We ran VASP (PBEsol) on Li-doped ZnSe (10^18 cm⁻³) grown at 850 °C with an anion share of 1 and found that its log₁₀ of the valence-band hole concentration in cm⁻³ is 17.96, its log₁₀(compensating charge density/cm⁻³) is 15.04 and its supersaturation Δμ is -0.868 eV. When Zn-doped GaSb (10^19.95 cm⁻³) grown at 700 °C with an anion share of 1 is calculated with HSE (33% exact exchange) defect energies in mass action, the log₁₀ of the valence-band hole concentration in cm⁻³ is 19.94, the common logarithm of the solubility per cubic centimeter is 20.75 and the supersaturation Δμ is -0.373 eV. We ran VASP (PBEsol) on Nb-doped WS2 (10^20.4 cm⁻³) grown at 700 °C with an anion share of 1 and found that its log₁₀ of the valence-band hole concentration in cm⁻³ is 20.40 and its supersaturation Δμ is -0.105 eV. When 800 °C-grown Ge with 10^19.7/cm³ Ga doping is calculated with VASP (PBEsol with hybrid band edges), the log₁₀ of the valence-band hole concentration in cm⁻³ is 19.70 and the acceptor energy level is 0.00817 eV. When GaP grown in a hydrogen ambient (10^−2 bar, 1000 °C, anion share 0.7) with Be at a doping level of 10^17.5 cm⁻³ is calculated with HSE (33% exact exchange) defect energies in mass action, the log₁₀ of the valence-band hole concentration in cm⁻³ is 17.45 and the supersaturation Δμ is -0.729 eV. We ran VASP (PBEsol with hybrid band edges) on Mg-doped GaSe (10^17.5 cm⁻³) grown at 600 °C with an anion share of 1 and found that its log₁₀ of the valence-band hole concentration in cm⁻³ is 14.68, its log₁₀(compensating charge density/cm⁻³) is 17.25 and its common logarithm of the solubility per cubic centimeter is 15.69. When InSe, doped with 10^16.9 cm⁻³ Mg, grown at 550 °C with anion share 1 is calculated with our DFT code (r2SCAN), the log₁₀ of the valence-band hole concentration in cm⁻³ is 16.83, the common logarithm of the solubility per cubic centimeter is 14.42 and the supersaturation Δμ is 0.412 eV. When WSe2–WS2 mixed crystal with 10% WS2 and Nb impurities at a density of 10^17.5 cm⁻³ (growth conditions: 1025 °C, anion share 0.7) is calculated with VASP (PBEsol with hybrid band edges), the log₁₀ of the valence-band hole concentration in cm⁻³ is 17.01, the common logarithm of the solubility per cubic centimeter is 20.76 and the supersaturation Δμ is -1.48 eV. We ran HSE (33% exact exchange) defect energies in mass action on CuI with 10% CuBr, doped with 10^15 cm⁻³ S, grown at 200 °C with anion share 0.68 and found that its log₁₀ of the valence-band hole concentration in cm⁻³ is 19.27, its common logarithm of the solubility per cubic centimeter is 17.58 and its supersaturation Δμ is -0.242 eV. When a 4H-SiC crystal grown in hydrogen (10^−1 bar, 1500 °C, anion share 0.9) with Al incorporated at 10^17.8 cm⁻³ and then heat-treated at 1200 °C is calculated with HSE06 defect energies in mass action (remark: hydrogen from H2 or its compound with the anion, whichever gives it the lower chemical potential), the log₁₀ of the valence-band hole concentration in cm⁻³ is 16.91 and the supersaturation Δμ is -0.982 eV. When GaAs, doped with 10^18.2 cm⁻³ Zn, grown at 640 °C with anion share 0.4 and 10^−1 bar of hydrogen, annealed at 475 °C is calculated with our DFT code (r2SCAN), the log₁₀ of the valence-band hole concentration in cm⁻³ is 18.16 and the supersaturation Δμ is -0.839 eV. We ran VASP (PBEsol with hybrid band edges) on hexagonal 4H-SiC with Al at a doping level of 10^17.8 cm⁻³ (growth conditions: 2100 °C, anion share 1) and found that its log₁₀ of the valence-band hole concentration in cm⁻³ is 15.73, its log₁₀(compensating charge density/cm⁻³) is 14.7, its common logarithm of the solubility per cubic centimeter is 20.24 and its supersaturation Δμ is -1.74 eV.